DFT results

At the r2SCAN level, Ga$_2$AgZr$_7$ (space group P4/mmm) shows a volume of the unit cell of 407.0 Å³ and a number of atoms in the cell of 20.
At the HSE06 level, BiRhS (space group P2$_1$3) shows a conventional cell volume of 231.0 Å³ and a number of atoms in the cell of 12.
According to vdW-DF-cx, copper aluminate spinel has a volume of the unit cell of 532.0 Å³ and a number of formula units Z of 8.
At the r2SCAN level, PtNb (space group R$\bar{3}$m) shows a volume of the conventional unit cell (hexagonal axes) of 98.28 Å³ and a number of atoms in the cell of 6.
At the MACE-MPA-0+D3(BJ) (machine-learned potential) level, ZrHfSi$_2$O$_8$ (space group I$\bar{4}$m2) shows a conventional cell volume of 264.2 Å³, a number of formula units Z of 2 and a volume per atom of 11.01 Å³.
According to HSE06, Zn$_3$YN$_3$ (space group P6$_3$/mmc) has a unit-cell volume of 173.0 Å³ and a number of atoms in the cell of 14.
At the r²SCAN+rVV10 level, Sn$_2$MnSbS$_5$ (space group Cmc2$_1$) shows a conventional cell volume (Z = 4) of 851.0 Å³.
According to PBEsol, Zn$_4$LiAu$_2$ (space group R$\bar{3}$m) has a unit cell volume (hexagonal axes, Z = 3) of 331.5 Å³.